[r2SCAN+rVV10] RbAs4O6At (P6/mmm): distance between the nearest arsenic and oxygen atoms = 1.81 angstrom, distance between the nearest rubidium and oxygen atoms = 3.13 angstrom, distance between the nearest arsenic and astatine atoms = 3.66 angstrom
[r2SCAN+rVV10] Bi2SnHg (Pmmn): distance between the nearest mercury and bismuth atoms = 3.09 angstrom, distance between the nearest tin and bismuth atoms = 3.09 angstrom
[r2SCAN+rVV10] CdCaK2Sb2 (P-4m2): distance between the nearest calcium and antimony atoms = 3.05 angstrom, distance between the nearest cadmium and antimony atoms = 3.05 angstrom, distance between the nearest potassium and antimony atoms = 3.60 angstrom
[DFT (r2SCAN)] Hf3Sc5As8 (R-3m): distance between the nearest hafnium and arsenic atoms = 2.71 angstrom, distance between the nearest scandium and arsenic atoms = 2.72 angstrom